DFT results

amorphous InGaZnO (atomic ratio In:Ga:Zn:O = 14.3:14.3:14.3:57.1), Al interstitial (Al(i)) by HSE06 (remark: this method failed its lab check; a learned potential made the glass; only 2 of 6 sites gave a value) → standard deviation over sites of the transition level above valence band (+3/+1) 0.27 eV
tetragonal Ag3AuY4 (P4/mmm) by r2SCAN → elastic constant (C11) 115 GPa, elastic constant (C12) 59.7 GPa, elastic constant (C13) 58.8 GPa, elastic constant (C33) 113 GPa, elastic constant (C44) 34.5 GPa, elastic constant (C66) 34.5 GPa
trigonal As5O9Rb3 (P31m) by HSE06 → calculated least direct gap 4.39 eV, calculated band gap with spin-orbit coupling 4.35 eV
monoclinic AgAlO6Si2 (C2/c) by r2SCAN (remark: without LO-TO splitting) → highest zone-center phonon 1121 cm-1
IrO(NO3)2 (P41) by r2SCAN+rVV10 → largest atomic moment 0.25 μB, magnetisation 0.00 T, lead of parallel spins over the best other order -22 meV per magnetic atom
cubic SZn, F replacing S (F(S)) by HSE06 → transition level above valence band (+1/-1) 2.66 eV, transition level below conduction band (+1/-1) 0.71 eV
hexagonal Ga2InNi3 (P6/mmm) by r2SCAN → mean Bader basin volume (Ni) 13.0 Å³, mean Bader basin volume (In) 19.6 Å³, mean Bader basin volume (Ga) 15.0 Å³
hexagonal perovskite Ba5Nb4O15 by r2SCAN shifted to the HSE06 gap → refractive index at 589 nm (across c) 2.22, refractive index at 589 nm (along c) 2.12
tetragonal BCuHg2Se4 (I-4) by r2SCAN+rVV10 → density 7.44 g/cm³, energy above competing phases 38 meV/atom, cohesive energy 3.04 eV/atom
Ca2Ni3 (Cmce) by r2SCAN → mean Bader charge (Ca) 1.28 e, mean Bader charge (Ni) -0.85 e
monoclinic MgPd6Sb2 (C2/m) by r2SCAN → states at the Fermi level per eV per atom of its element (Pd 4d) 0.29, states at the Fermi level per eV per atom of its element (Sb 5s) 0.12, states at the Fermi level per eV per atom of its element (Sb 5p) 0.45
orthorhombic F6FeTi (Immm) by r2SCAN+U → Neel temperature 3.3 K, mean field temperature 6.6 K, Curie Weiss temperature -7.2 K